Calculated properties

crystal; space group; case; method; remark; result
MnTe2O5; Pbcn; neutral vacancy on the Te sublattice (V_Te), under tellurium-rich conditions; r²SCAN+U; -; E_f 3.6 eV
Cu2AuSbS4; I-42m; negative charge carriers (e⁻); r²SCAN with spin–orbit coupling; The undoped crystal's own electrons and holes change the coefficient by 10 μV/K or more up to 10²⁰ per cm³ at 300 K, up to 10²⁰ at 600 K and up to 10²¹ at 900 K, and the second set's often at heavier doping and lower temperature too. Those values, of which some even have their sign reversed, hang on the overlap, and on giving electrons and holes the same relaxation time. r2SCAN can close a real gap. HSE06 gives these bands a gap of 0.34 eV; "Seebeck coefficient α for a doping density of 1e+18/cm³ at 600 K 7 μV/K; Seebeck coefficient α for a doping density of 1e+19/cm³ at 600 K 0 μV/K; Seebeck coefficient α for a doping density of 1e+20/cm³ at 600 K -54 μV/K; Seebeck coefficient α for a doping density of 1e+21/cm³ at 600 K -63 μV/K"